First-principles data

HSE06 run on HfWTi2O8 (space group P-4m2), N substituting for O (next to 1 Ti and 2 W), 12.5% N finished: near-Fermi-level density of states (DOS, window half-width ≈ 0.4 eV) = 0.239 states/eV per atom
SevenNet-l3i5 (machine-learned potential) run on trigonal BaBiMoO6 (space group P312) (remark: without LO-TO splitting) finished: maximum zone-center phonon frequency (no LO-TO splitting) = 691 cm^-1
r2SCAN run on Ag9ZnIn2 (space group P4/mmm) finished: Tc (μ* = 0.10) = 0.13 K, Tc (μ* = 0.16) = 0.00 K
r2SCAN run on monoclinic LiNa3O6TeZn (space group C2), temperature: 300 K finished: frequency at 50% cumulative lattice thermal conductivity for 100 nm grains = 82 cm^-1, frequency at 90% cumulative lattice thermal conductivity for 100 nm grains = 215 cm^-1
r2SCAN with spin–orbit coupling run on cubic AlGa3Sb4 (space group P-43m), p-type conduction (remark: The undoped crystal's own electrons and holes change the coefficient by 10 μV/K or more up to 10¹⁸ per cm³ at 600 K and up to 10¹⁹ at 900 K, and the second set's often at heavier doping and lower temperature too. Those values, of which some even have their sign reversed, hang on the gap, and on giving electrons and holes the same relaxation time. r2SCAN usually makes a gap too narrow. HSE06 gives these bands a gap of 0.83 eV) finished: thermopower at 600 K for a doping level of 1e+18 cm⁻³ = 457 uV/K, thermopower at 600 K for a doping level of 1e+19 cm⁻³ = 300 uV/K, thermopower at 600 K for a doping level of 1e+20 cm⁻³ = 134 uV/K
r2SCAN+rVV10 run on amorphous Al74Si18Ba8 oxynitride with 34% N (remark: a learned potential made the glass) finished: constant-volume specific heat (harmonic approximation, 100 K) = 0.206 J g⁻¹ K⁻¹, constant-volume specific heat (harmonic approximation, 150 K) = 0.345 J g⁻¹ K⁻¹, constant-volume specific heat (harmonic approximation, 200 K) = 0.470 J g⁻¹ K⁻¹, constant-volume specific heat (harmonic approximation, 250 K) = 0.574 J g⁻¹ K⁻¹, constant-volume specific heat (harmonic approximation, 300 K) = 0.657 J g⁻¹ K⁻¹, constant-volume specific heat (harmonic approximation, 400 K) = 0.776 J g⁻¹ K⁻¹
r2SCAN run on monoclinic Ir8La4P7 (space group P2_1/m) finished: average volume per atom = 17.8 A^3/atom
PBEsol run on cubic GaNbPt (space group F-43m) finished: bulk modulus B0 = 184 GPa